## rhombohedral BiNaS2 (space group R-3m, No. 166)
DFT-PBE results
volume of the conventional unit cell (hexagonal axes): 293.5 Å³
number of atoms in the cell: 12

## cubic Cd3MgSe4 (space group P-43m, No. 215)
DFT-PBEsol results
unit cell volume: 221.9 Å³
number of formula units Z: 1

## Hf5Cr3Zn4N4 (space group Cm)
MACE-MPA-0 (machine-learned potential) results
remark: doubtful: the cells may differ in a second way, such as a distortion that only some of them made, so their differences needn't come from the stated change
cell volume V (32 atoms): 441.4 Å³

## rhombohedral AlScY6N8 (space group R-3m, No. 166)
DFT-r2SCAN results
unit cell volume (hexagonal axes): 646.0 Å³
number of formula units Z: 3

## TaNbW2 (space group P2/m)
PET-OMAD-S (machine-learned potential) results
unit cell volume: 66.09 Å³
number of formula units Z: 1

## cubic BiGa3 (space group Pm-3m, No. 221)
DFT-r2SCAN results
unit cell volume: 90.20 Å³
number of formula units Z: 1

## monoclinic Ba2CN2Cl2 (space group C2/m, No. 12)
PET-OMAD-S (machine-learned potential) results
unit cell volume: 337.7 Å³
number of atoms in the cell: 14

## TiSiC2 (space group Pmm2)
r2SCAN+rVV10 results
volume of the conventional unit cell: 44.95 Å³
number of atoms in the cell: 4
volume per atom: 11.24 Å³

## monoclinic ZnCd2SSe2 (space group Cm, No. 8)
SevenNet-0 (machine-learned potential) results
unit cell volume (24 atoms): 635.6 Å³

## Ba2MnNbO6 (space group I4/mmm)
r2SCAN+rVV10 results
unit cell volume (20 atoms): 265.6 Å³
volume per atom: 13.28 Å³

## trigonal Mo2WS5Te (space group P3m1, No. 156)
r2SCAN+D3(BJ) results
volume of the conventional unit cell (Z = 1): 170.6 Å³
volume per atom: 18.95 Å³

## tetragonal ordered PbS0.25Se0.25Te0.5 (space group P4/mmm, No. 123)
DFT-r2SCAN results
cell volume V: 253.9 Å³
number of atoms in the cell: 8
volume per atom: 31.73 Å³